Simulation summary

| Formula | Symmetry | System | Theory | Remark | Result |
|---|---|---|---|---|---|
| intermetallic Ta$_{3}$W$_{4}$Mo | Pmm2, #25 | - | OFR2 | - | heat of formation 0.08 eV per atom |
| intermetallic SmIrAl$_{6}$ | P4/mmm, #123 | - | DFT (PBEsol) | not the ground state | ρ$_{calc}$ 5.528 g cm⁻³; avg. NN distance r$_{NN}$ 2.597 angstrom; unit-cell parameter a 4.219 angstrom; length of lattice vector c 8.513 angstrom; ⟨d$_{NN}$⟩ (Sm site, 16-fold coordination) 3.398 angstrom |
| SnSiSe$_{3}$ | P2$_{1}$/c, #14 | $\mathrm{V_{Sn}}$ | hybrid DFT (HSE06) | - | (2+/0) defect level above the top of the valence band 0.06 eV; (2+/0) defect level below the bottom of the conduction band 2.15 eV; (0/2-) defect level above the top of the valence band 0.64 eV; (0/2-) defect level below the bottom of the conduction band 1.57 eV |
| barium silver zinc arsenide BaAgZnAs$_{2}$ | I-4m2, #119 | - | DFT (PBEsol) | without LO-TO splitting | highest-frequency Γ mode without LO–TO splitting 171 cm⁻¹ |
| Na2InGaTe4 | I-42m | - | DFT (r2SCAN) | - | lowest ω$_{opt}$(Γ) (< 0 if imaginary) 39.05 cm⁻¹ |
| BaLa2SnO6 | P21/c | V substituting for Sn, 1 in 4 | RS-DDH | - | computed maximum bandgap in the neighbourhood of the Fermi energy 3.924 eV; computed ε(lowest unoccupied) − ε(highest occupied) 3.924 eV; net spin magnetic moment per cell 1 μ_B; largest atomic spin magnetic moment 0.855 μ_B |
| thallium lead beryllium fluoride Tl$_{2}$PbBe$_{2}$F$_{8}$ | R-3m, #166 | - | r2SCAN+rVV10 | - | computed direct band gap with SOC 4.80 eV |
| BeCdSn2As4 | I-42m | - | Boltzmann equation in r2SCAN+rVV10 | - | wave-like tunneling fraction of the lattice thermal conductivity at 300 K from the Boltzmann transport equation with r2SCAN 0.50 %; κ$_{L}$ anisotropy (max/min) at 300 K from the r²SCAN phonon BTE 1.29; minimum over directions of the lattice thermal conductivity κ$_{l}$ at 300 K from r2SCAN Boltzmann transport 11.55 W/(m K); average phonon linewidth-to-frequency ratio at 300 K from the Boltzmann transport equation with r2SCAN 0.54 %; average lattice thermal conductivity at 300 K (r2SCAN+rVV10) 13.8 W/(m K) |
| La3RhAg | P-1 | - | DFT (r2SCAN) | - | worst-axis resistivity scaling figure of merit ρ$_{0}$ × λ 27.7 ×10⁻¹⁶ Ω m² |
| Mn4CoZnN2 | P-6m2 | - | DFT (r2SCAN) | - | worst-axis resistivity scaling figure of merit ρ$_{0}$ × λ 60.6 ×10⁻¹⁶ Ω m² |
| intermetallic Ca$_{2}$Pd$_{4}$InSn$_{3}$ | P-4m2, #115 | - | DFT (r2SCAN) | - | n(Pd 4d) per atom summed over filled states 9.4; occupied Pd 4d band centre relative to E$_{F}$ -3.31 eV; n(In 5s) per atom summed over filled states 1.2; occupied In 5s band centre relative to E$_{F}$ -5.75 eV; n(In 5p) per atom summed over filled states 2.3; occupied In 5p band centre relative to E$_{F}$ -3.00 eV |
| iron palladium aluminum boride Fe$_{2}$PdAl$_{2}$B$_{2}$ | Cmmm, #65 | -1.6% biaxial strain in the (001) plane | hybrid DFT (HSE06) | - | total magnetic moment per atom 0.55 μB/atom |
| potassium barium bismuth oxide KBa$_{2}$Bi$_{2}$O$_{7}$ | I4mm, #107 | - | DFT (r2SCAN) | - | wavelength of the dip in reflectivity 580 nm; reflectivity at the dip wavelength 5 % |
| YPSe$_{3}$S | P-1, #2 | $\mathrm{Mg_{Y}}$, in the growth that favours it most | r2SCAN+rVV10 with HSE06 band edges | further charges may be stable | defect formation energy at the valence band maximum (q = +3) 1.36 eV; defect formation energy at the valence band maximum (q = 0) 1.13 eV; defect formation energy at the valence band maximum (q = -1) 1.99 eV |
| strontium nickel fluoride SrNiF$_{6}$ | R-3m, #166 | - | r2SCAN+U | - | bulk modulus B 67 GPa |
| Ag2GaAlTe4 | I-4 | - | r2SCAN+rVV10 | - | average Ag Bader charge 0.15 e; average Ga Bader charge 0.72 e; average Al Bader charge 1.99 e; average Te Bader charge -0.75 e |